r²SCAN gives monoclinic ZrScY2N4 [P2/m, No. 10] a bulk modulus K of 203 GPa.
r²SCAN+rVV10 predicts that trigonal La3PTe2 [P-3m1, No. 164] has a bulk modulus K of 66 GPa.
r²SCAN+rVV10 predicts that orthorhombic ammonium dithiocarbamate [Pca21, No. 29] has a bulk modulus K of 16 GPa.
r²SCAN gives BaIn2GaGe [Imm2] a bulk modulus K of 46 GPa.
PBEsol predicts that tetragonal Be4OsFe5Si6 [P4/mmm, No. 123] has a bulk modulus K of 232 GPa.
r²SCAN predicts that triclinic Sc5AsS6 [P1, No. 1] has a bulk modulus K of 66 GPa.
r²SCAN gives antiperovskite InDy3N a bulk modulus K of 96 GPa.
GAM predicts that BiInF6 [R-3] (remark: doubtful: it relaxed to a cell whose proportions differ from the given one's by over 8%) has a bulk modulus K of 10 GPa.
r²SCAN gives cubic Pb3Ac [Pm-3m, No. 221] a bulk modulus K of 49 GPa.
r²SCAN gives orthorhombic Tl5SbO5 [Cmc21, No. 36] a bulk modulus K of 22 GPa.
r²SCAN gives Mn2Co2NiIrAl2 [P-4m2] a bulk modulus K of 191 GPa.
r²SCAN predicts that tetragonal Zn5Ni4Nb [P4/mmm, No. 123] has a bulk modulus K of 167 GPa.
r²SCAN gives monoclinic Zn4Cu3Pt2 [C2/m, No. 12] a bulk modulus K of 163 GPa.
r²SCAN gives La3Pt2B2N3 [I4/mmm] a bulk modulus K of 167 GPa.
r²SCAN gives hexagonal Sn3CoFe2Zr3 [P-62m, No. 189] a bulk modulus K of 126 GPa.
PBEsol gives Cu2GeTe3 [Imm2] (at 2 GPa) a bulk modulus K of 68 GPa.
r²SCAN gives tetragonal Al2AcLa2N3 [I4/mmm, No. 139] a bulk modulus K of 106 GPa.
r²SCAN+U predicts that rhombohedral CrGa3Mn2O8 [R-3m, No. 166] has a bulk modulus K of 185 GPa.
r²SCAN+rVV10 predicts that Ca4YSe5 [I4/m] has a bulk modulus K of 60 GPa.
r²SCAN+D3(BJ) predicts that triclinic BiSb3P4S4 [P1, No. 1] has a bulk modulus K of 20 GPa.
r²SCAN predicts that tetragonal Ni2MgLa3 [P4/mmm, No. 123] has a bulk modulus K of 49 GPa.
r²SCAN gives orthorhombic InSc2CuS4 [Cmcm, No. 63] a bulk modulus K of 62 GPa.
r²SCAN+rVV10 gives monoclinic La4AsTeSe2 [P2/m, No. 10] a bulk modulus K of 70 GPa.
PET-OMAD-S (machine-learned potential) predicts that trigonal CuLaMgP2 [P3m1, No. 156] has a bulk modulus K of 77 GPa.
r²SCAN gives rhombohedral Ta8Ge [R-3, No. 148] a bulk modulus K of 194 GPa.
r²SCAN predicts that monoclinic CaB2S3O13 [P21/m, No. 11] has a bulk modulus K of 44 GPa.
r²SCAN+U predicts that orthorhombic FeZnO2 [Amm2, No. 38] has a bulk modulus K of 144 GPa.
PBEsol predicts that orthorhombic Bi2CoLa4 [Cmmm, No. 65] has a bulk modulus K of 51 GPa.
r²SCAN predicts that tetragonal GaAu4Y5 [P4/mmm, No. 123] has a bulk modulus K of 88 GPa.
r²SCAN gives orthorhombic Al3Zr2Sc [Imma, No. 74] a bulk modulus K of 99 GPa.
r²SCAN predicts that triclinic Al5Ge3 [P1, No. 1] (remark: doubtful: it relaxed to a cell whose proportions differ from the given one's by over 8%) has a bulk modulus K of 58 GPa.
r²SCAN predicts that rhombohedral InCdMgBiO6 [R3, No. 146] has a bulk modulus K of 150 GPa.